Calculated properties

| formula | symmetry | system | theory | remark | result | expt. |
|---|---|---|---|---|---|---|
| Ba$_3$P$_2$O$_2$Se$_6$ | P$\bar{3}$m1 | - | r2SCAN | - | lowest optical phonon at the zone centre (negative if imaginary) -31.17 cm⁻¹; mean electronic relative permittivity 4.612; long-wavelength refractive index (mean over directions) 2.147 | - |
| Cr$_2$MnSi$_6$ | C222 | - | r²SCAN + spin-orbit coupling | - | orbital moments (spins along c, Cr) -0.003 μB | - |
| BaLa$_2$FeO$_6$ | R$\bar{3}$ | - | LDA | - | theoretical band gap 0.00 eV | - |
| beta-Si$_3$N$_4$ | P6$_3$/m | C–C complex ($\mathrm{C_{N}}$–$\mathrm{C_{N}}$) | HSE06 | - | net spin moment (charge 0) 0 μB; net spin moment (charge -2) 0 μB | - |
| AgHg2BS4 | Pmn21 | F on S's site, site 4b at 0.21 0.68 0.58, in the growth that favours it most | r²SCAN with HSE06 band edges | - | formation energy with Fermi level at valence band top (charge +1) -0.30 eV; formation energy with Fermi level at valence band top (charge -1) 1.95 eV; formation energy with Fermi level at valence band top (charge -2) 4.20 eV | - |
| SrMgS$_2$O$_8$ | R$\bar{3}$ | - | vdW-DF3-opt1 | - | volume 11.5 Å³ per atom | - |
| Hf4GaC2Se | P-6m2 | - | r2SCAN | - | states at the Fermi level per eV per atom of its element (Hf 5d) 0.28; states at the Fermi level per eV per atom of its element (Ga 4s) 0.019; states at the Fermi level per eV per atom of its element (Ga 4p) 0.12; states at the Fermi level per eV per atom of its element (C 2p) 0.026; states at the Fermi level per eV per atom of its element (Se 4p) 0.024 | - |
| Ba$_2$ZrTaS$_6$ | P2$_1$/c | - | HSE06 | - | theoretical band gap 0.00 eV | - |
| Fm-3m CeO2(110) on Pnma La2TiO5(001) | - | - | r²SCAN+rVV10 | - | work of separation 2.37 J/m²; shortest distance across 1.94 Å; interface dipole 0.306 eV | - |
| AgCu$_7$P$_8$N$_{16}$ | I$\bar{4}$ | (114) slab | r2SCAN | may be polar | surface energy 1.60 J/m² | - |
| Al$_2$Se$_2$BrCl | Cm | - | r²SCAN+rVV10 | - | mean electron effective mass 0.42 electron masses | - |
| Cu3Au-type Mn$_3$Sb | - | - | r2SCAN | - | bulk modulus 70 GPa | - |
| YK$_2$BiSeS$_3$ | Pm | - | PBEsol | - | lowest optical phonon at the zone centre (negative if imaginary) 53.21 cm⁻¹; mean electronic relative permittivity 6.315; long-wavelength refractive index (mean over directions) 2.513 | - |
| CsLiTcI6 | P312 | - | r²SCAN+rVV10 | - | energy above hull 91 meV/atom; cohesive energy 2.76 eV/atom; density 4.20 g/cm³; formation energy with spin-orbit coupling -0.771 eV/atom | - |
| film of lithium(100) [Im$\bar{3}$m] on HfW$_2$(100) [Fd$\bar{3}$m], coincidence cell 4 | - | - | r²SCAN+rVV10 | - | work of separation 2.56 J/m²; shortest distance across 2.73 Å; contact potential -1.18 eV | - |
| film of tungsten(110) [Pm$\bar{3}$n] on CdZnTe$_2$(112) [P$\bar{4}$m2] [zincblende (110)] | - | - | r²SCAN+rVV10 | this method failed a lab check: work of separation | work of separation 2.18 J/m² | - |
| CsN$_3$ | P4/mmm | - | LDA | - | formation energy -0.39 eV per atom | CsN3 (I4/mcm): formation enthalpy = -9.92 kJ/mol |
| Y$_3$ScO$_6$ | R$\bar{3}$ | N substituting for O ($\mathrm{N_{O}}$), 18f (0.03, 0.21, 0.4) | r²SCAN with HSE06 band edges | - | transition level above valence band (+3/+2) 0.90 eV; transition level below conduction band (+3/+2) 5.31 eV; transition level above valence band (0/-1) 2.37 eV; transition level below conduction band (0/-1) 3.85 eV | - |
| AgBiS2 | R-3m | (10-14) surface, ending in AgBiS2 over AgBiS2 | r2SCAN | - | tensile surface stress averaged over directions 0.9 N/m | - |
| amorphous Hf51Al49 oxynitride with 36% N | - | - | r²SCAN+rVV10 | a learned potential made the glass; this method failed its lab check; its conductivities tend to be low | Allen-Feldman thermal conductivity (600 K) 1.03 W/(m K) | - |
| KNiO2 | I-42d | ion: O, by: vacancy, directions: 3 | a learned potential (on structures that it relaxed and DFT didn't) | - | migration barrier for O by vacancies in all three directions, by a learned potential 0.62 eV | - |
| Hf3CrN4 | R-3m | - | LDA | - | net magnetic moment 0.22 μB per atom | - |
| MnCo$_2$Tl$_3$ | P4/mmm | - | HSEsol | - | theoretical band gap 0.00 eV | - |
| Co$_2$ScSbO$_6$ | R3 | - | r²SCAN+U | - | mean electron effective mass 0.54 electron masses | - |
| HfSeS/PtSSe vdW heterojunction | - | - | r²SCAN+rVV10 | - | binding energy 14.36 meV/Å²; spacing 3.385 Å; interface dipole 0.04 eV | - |
| BaMg11Ag | C2/m | - | r2SCAN | - | nearest neighbours (Mg–Ag) 2.88 Å; nearest neighbours (Mg–Mg) 2.90 Å; nearest neighbours (Ba–Mg) 3.71 Å | - |
| PtCuGa$_4$ | P4/mmm | - | r2SCAN | - | volume 16.7 Å³ per atom | - |
| SrCa$_3$Cu$_2$O$_6$ | Cm | - | r2SCAN | - | energy above hull 11 meV/atom; cohesive energy 5.12 eV/atom; density 4.61 g/cm³ | - |
| Hf$_4$S | Pm$\bar{3}$m | - | PBEsol | - | bulk modulus 136 GPa | - |
| BaBi$_2$O$_4$ | C2/m | - | Boltzmann equation in r²SCAN+rVV10 | relaxed again to a c axis 11% shorter than its try's | share of the lattice thermal conductivity that is tunnelling between modes at 300 K by the Boltzmann equation in r2SCAN 13.00 %; ratio of the best direction's lattice thermal conductivity to the worst's at 300 K by the Boltzmann equation in r2SCAN 5.54; lattice thermal conductivity in its worst direction at 300 K by the Boltzmann equation in r2SCAN 0.91 W/(m K); mean width of the phonons, as a share of their frequency, at 300 K by the Boltzmann equation in r2SCAN 3.60 %; mean lattice thermal conductivity at 300 K by the Boltzmann equation in r2SCAN 2.43 W/(m K) | - |
| ScCo$_2$Sn$_2$ | Pmmn | - | r2SCAN | - | nearest neighbours (Co–Sn) 2.63 Å; nearest neighbours (Sc–Co) 2.68 Å | - |
| CrOCl | Pmmn | - | r²SCAN+U+rVV10 | - | isochoric specific heat at 298 K 0.570 J/(g K) | - |